Calculated properties

r²SCAN gives tetragonal Ru1 Ta3 W2 (space group P4/mmm) an elastic tensor component C11 of 421 GPa, an elastic tensor component C12 of 206 GPa, an elastic tensor component C13 of 172 GPa, an elastic tensor component C33 of 442 GPa, an elastic tensor component C44 of 86.0 GPa and an elastic tensor component C66 of 95.0 GPa.